Simulation summary

[r²SCAN] Zr₂PCl₂ in P3̄m1, #164: mean in-plane plasma energy ħω_p from r²SCAN = 5.36 eV